Calculated properties

ZrTi3C4 (Pm-3m) by r²SCAN => electron-phonon interaction constant lambda 0.232, mean free path le of conduction electrons at 300 K 16.23 nm
Ta2NbMoP4 (Pmm2) by r²SCAN => electron-phonon interaction constant lambda 0.198, mean free path le of conduction electrons at 300 K 10.15 nm